DFT results

Within r2SCAN+SOC, Mg2CdSc6Zn3 in Cmmm, no. 65 (remark: doubtful: it includes the strain energy of another functional's geometry) is found to have an energy of mixing from MgSc2Zn and CdSc2Zn in the P4/mmm structure of -3.167 meV/atom.